Computed values

compound	symmetry	system	functional	remark	result
Tl5V2Cl12	P-1	-	r2SCAN+U+rVV10	-	E above hull 82 meV atom⁻¹; density ρ 4.54 g cm⁻³; formation enthalpy with spin-orbit coupling -1.181 eV/atom
SrCa4Pt2	P21/m	-	r²SCAN	-	plasma energy ħω_p 2.11 eV; v_F,rms 3.42 ×10⁵ m/s; product of electrical resistivity ρ and carrier mean free path λ 41.2 ×10⁻¹⁶ Ω m²; plasma frequency along the direction where it is lowest 2.01 eV; maximum plasma energy ħω_p 2.27 eV; ρλ product along the best axis 36.3 ×10⁻¹⁶ Ω m²
C7H10OS4Si	P-1	-	r2SCAN+rVV10	-	electron effective mass for density of states calculations 4.4 m_e; effective density of states for electrons at T = 300 K 2.3e+20 cm^-3; energy separation to the next conduction band 0.05 eV; effective mass (holes) 4.4 m_e; m_dh* 5.5 m_e; N_V (300 K) 3.2e+20 cm^-3
Ti2PtNiGe2	P-4m2	-	GGA-PBEsol	-	cell volume per atom 16.0 Å3/atom
AgZnIn10S16	P-4m2	-	r²SCAN	-	bulk modulus 69 GPa
AgCrF6	P-1	-	r2SCAN+U	-	G 16.8 GPa; Young's modulus 42.6 GPa; Poisson's ratio 0.27; density ρ 4.41 g cm⁻³; incompressibility K 28.2 GPa; elastic anisotropy index Aᵁ 5.4
(100)-oriented ordered Hg0.25Cd0.75Te surface	P-4m2	terminated by HgCdTe2 over Cd2Te2 and, on the other side, terminated by Cd2Te2 over HgCdTe2	r2SCAN+rVV10	-	average surface energy of the two slab faces 0.34 J/m²; average tensile surface stress (τ_11 + τ_22)/2 0.3 N/m
MgScCu2	Fm-3m	+2% biaxial strain in the (111) plane	LDA	-	DOS near E_F (about ±0.2 eV) 0.739 states/eV per atom; average Fermi velocity 4.589 10⁵ m/s
CN	Pnnm	-4.5% biaxial strain in the (010) plane	r²SCAN	-	lowest Γ-point phonon frequency excluding acoustic modes (imaginary reported as negative) 374.0 cm-1
TaPCl10	P-1	-	r2SCAN+rVV10	-	cell volume per atom 25.8 Å3/atom
ordered Rb1.5K0.5InBr3	C2/m	-	r2SCAN+rVV10	-	b-axis electron effective mass 0.42 m_e; electron effective mass at 22° from c* 0.60 m_e; effective mass of electrons in the [10−1] direction 1.0 m_e
Sr2Ag4GeSb3	P-4m2	-	r2SCAN+rVV10	-	L* value 68; redness (a*) 7; yellowness (b*) -1; chroma in the CIE L*a*b* colour space 7
TaFe2B	Cmcm	-	r²SCAN	-	computed band gap E_g 0.00 eV
LiInZrSe3	Cmcm	-	r²SCAN	-	E above hull 65 meV atom⁻¹; E_coh per atom 4.09 eV/atom; density ρ 5.05 g cm⁻³
GeSi2As3	C2/m	-	r2SCAN with spin–orbit coupling	The undoped crystal's own electrons and holes change the coefficient by 10 μV/K or more up to 10¹⁸ per cm³ at 900 K, and the second set's often at heavier doping and lower temperature too. Those values hang on the gap, and on giving electrons and holes the same relaxation time. r2SCAN usually makes a gap too narrow. HSE06 gives these bands a gap of 1.24 eV	intrinsic Seebeck coefficient at 600 K with DOS scattering -237 μV K⁻¹; intrinsic Seebeck coefficient at 900 K with DOS scattering -62 μV K⁻¹
La2Zr2O5S2	I4/mmm	at 600 K	r²SCAN	-	median free path of the heat carriers 24 nm; median speed of heat-carrying phonons 3.0 km/s; median lifetime of heat-carrying phonons 7.4 ps
K2Hg7	P-3m1	-	r²SCAN	-	DOS(E_F) 0.32 per eV per atom
TiV2O4	Fd-3m	double counting: fixed, bands: pbesol, kelvin: 600	PBEsol+DMFT at 600 K with a fixed double counting, paramagnetic	-	largest long-lived local moment along one axis in paramagnetic DMFT 2.81 μ_B; largest instantaneous local magnetic moment along one axis from DMFT 2.92 μ_B
CsLuNiSe3	P21/m	-	r2SCAN+rVV10	-	closest Ni–Se contact distance 2.35 Å; closest Lu–Se contact distance 2.75 Å; closest Cs–Se contact distance 3.56 Å
BaNi2SnSb	P4/nmm	-	r²SCAN	-	density of states at the Fermi level with spin-orbit coupling 0.60 per eV per atom
Cu2RuO5	P4mm	-	r²SCAN	-	site-averaged Cu spin moment (incl. induced contributions) 0.67 μ_B
HgIn2PbCl4	C2/m	-	SOGGA	-	ΔH_f -0.77 eV/atom
Al(OH)2At·2H2O	C2/c	-	r2SCAN+rVV10	-	zz component of the Al electric-field-gradient tensor in its principal axis system -1.51 ×10²¹ V/m²; η of the EFG at Al 0.51; magnitude of e²qQ/h at the Al site 5.34 MHz; highest ν_NQR(Al) 1.53 MHz; zz component of the At electric-field-gradient tensor in its principal axis system 13.0 ×10²¹ V/m²; η of the EFG at At 0.39
C7H9N3O	P21/c	-	r2SCAN+rVV10	-	zz component of the O electric-field-gradient tensor in its principal axis system -13.8 ×10²¹ V/m²; η of the EFG at O 0.56; magnitude of e²qQ/h at the O site 8.51 MHz; highest ν_NQR(O) 2.42 MHz